Formula & Space group & Theory & Result \\
\hline
CdC6I2 & R-3m & r2SCAN+rVV10 & volume of the conventional unit cell (hexagonal axes) 498.4 Å³; number of atoms in the cell 27 \\
Ra2NiPdH6 & I4mm & r2SCAN meta-GGA & volume of the conventional unit cell 281.2 Å³; number of atoms in the cell 20 \\
K₂MgCl₄ & No. 139 & r2SCAN meta-GGA & volume of the conventional unit cell (14 atoms) 380.4 Å³; volume per atom 27.17 Å³ \\
Zr₃Ti₂VCu₂ & No. 5 & PET-OMat-S (machine-learned potential) & volume of the conventional unit cell (16 atoms) 279.5 Å³ \\
ZrAuAl₂ & No. 123 & LAK & volume of the conventional unit cell 71.33 Å³; number of atoms in the cell 4 \\
AlBNP & No. 187 & DFT-LDA & volume of the conventional unit cell 60.30 Å³; number of atoms in the cell 4; volume per atom 15.07 Å³ \\
Zn5S2Se2Te & Imm2 & DFT (PBEsol) & volume of the conventional unit cell (20 atoms) 441.4 Å³; volume per atom 22.07 Å³ \\
IrPtAg2Al4 & P4mm & MACE-MPA-0 (machine-learned potential) & volume of the conventional unit cell 122.5 Å³; number of formula units Z 1 \\
NbPtSi & No. 62 & PET-OMat-S (machine-learned potential) & volume of the conventional unit cell (12 atoms) 184.8 Å³ \\
Ca2CoNbO6 & R-3 & r2SCAN+U & volume of the conventional unit cell (hexagonal axes, 30 atoms) 331.5 Å³ \\
MnTi₄Se₈ & No. 12 & r2SCAN meta-GGA & volume of the conventional unit cell 559.8 Å³; number of atoms in the cell 26 \\
Pt₂AgCu₃Al₂ & No. 160 & r2SCAN meta-GGA & volume of the conventional unit cell (hexagonal axes) 328.1 Å³; number of atoms in the cell 24 \\
Na₅ReO₆ & No. 12 & r2SCAN meta-GGA & volume of the conventional unit cell 283.9 Å³; number of formula units Z 2; volume per atom 11.83 Å³ \\
C₆H₄N₂O₄ & No. 14 & rVV10 & volume of the conventional unit cell (Z = 2) 324.3 Å³; volume per atom 10.13 Å³ \\
Ti₃GeO₈ & No. 3 & PET-MAD-S 1.6 (machine-learned potential) & volume of the conventional unit cell (12 atoms) 119.3 Å³ \\
PtCu₃Al₄ & No. 229 & DFT (PBEsol) & volume of the conventional unit cell (Z = 2) 212.7 Å³ \\